Calculated properties

Calculations on Ti5MoBi2 (I4/mmm) with r²SCAN yield an ε_2^inter(3 eV) of 21 and an ε_2^inter(5 eV) of 11.
Calculations on Sr2Pd3Ge2 (C2/m) with r²SCAN yield an ε_2^inter(3 eV) of 10 and an ε_2^inter(5 eV) of 4.4.
Calculations on Li8Hg2In (R-3m) with r²SCAN yield an ε_2^inter(0.5 eV) of 90, an ε_2^inter(0.75 eV) of 40, an ε_2^inter(1 eV) of 23, an ε_2^inter(1.25 eV) of 12, an ε_2^inter(1.5 eV) of 6.6 and an ε_2^inter(2 eV) of 3.1.
Calculations on Y6Ir2Ga (Immm) with r²SCAN yield an ε_2^inter(0.5 eV) of 56, an ε_2^inter(0.75 eV) of 41, an ε_2^inter(1 eV) of 35, an ε_2^inter(1.25 eV) of 31, an ε_2^inter(1.5 eV) of 25 and an ε_2^inter(2 eV) of 19.
Calculations on SrRh6Si3As (P-6m2) with r²SCAN yield an ε_2^inter(3 eV) of 14 and an ε_2^inter(5 eV) of 8.3.
Calculations on Mg2NiAs2 (P6_3/mmc) with r²SCAN yield an ε_2^inter(3 eV) of 5.4 and an ε_2^inter(5 eV) of 8.0.
Calculations on Sr2CuZn4Si3 (P-4m2) with r²SCAN yield an ε_2^inter(3 eV) of 16 and an ε_2^inter(5 eV) of 7.8.
With r²SCAN, we obtain for Ni12Sn3Bi (P4/mmm) an ε_2^inter(3 eV) of 8.9 and an ε_2^inter(5 eV) of 9.5.
With r²SCAN, we obtain for CaYCo4 (F-43m) an ε_2^inter(3 eV) of 9.9 and an ε_2^inter(5 eV) of 6.3.
Calculations on Y3Pd2Au (P4/mmm) with r²SCAN yield an ε_2^inter(0.5 eV) of 53, an ε_2^inter(0.75 eV) of 16, an ε_2^inter(1 eV) of 10, an ε_2^inter(1.25 eV) of 12, an ε_2^inter(1.5 eV) of 9.4 and an ε_2^inter(2 eV) of 5.9.
With r²SCAN, we obtain for Ti3SnN2 (P6_3/mmc) an ε_2^inter(0.5 eV) of 72, an ε_2^inter(0.75 eV) of 68, an ε_2^inter(1 eV) of 44, an ε_2^inter(1.25 eV) of 54, an ε_2^inter(1.5 eV) of 30 and an ε_2^inter(2 eV) of 21.
Calculations on V3Al (Pm-3n) with r²SCAN yield an ε_2^inter(0.5 eV) of 79, an ε_2^inter(0.75 eV) of 51, an ε_2^inter(1 eV) of 39, an ε_2^inter(1.25 eV) of 35, an ε_2^inter(1.5 eV) of 30 and an ε_2^inter(2 eV) of 27.
With r²SCAN, we obtain for ScGa3Al2 (Cmmm) an ε_2^inter(0.5 eV) of 156, an ε_2^inter(0.75 eV) of 84, an ε_2^inter(1 eV) of 65, an ε_2^inter(1.25 eV) of 57, an ε_2^inter(1.5 eV) of 49 and an ε_2^inter(2 eV) of 41.
Calculations on La2AgZn4In3 (P-4m2) with r²SCAN yield an ε_2^inter(3 eV) of 13 and an ε_2^inter(5 eV) of 6.8.
Calculations on Ta (P63/mmc) with r²SCAN yield an ε_2^inter(0.5 eV) of 65, an ε_2^inter(0.75 eV) of 39, an ε_2^inter(1 eV) of 42, an ε_2^inter(1.25 eV) of 41, an ε_2^inter(1.5 eV) of 39 and an ε_2^inter(2 eV) of 34.
With r²SCAN, we obtain for Sc4IrPd3 (P4/mmm) an ε_2^inter(0.5 eV) of 47, an ε_2^inter(0.75 eV) of 27, an ε_2^inter(1 eV) of 22, an ε_2^inter(1.25 eV) of 13, an ε_2^inter(1.5 eV) of 9.4 and an ε_2^inter(2 eV) of 7.5.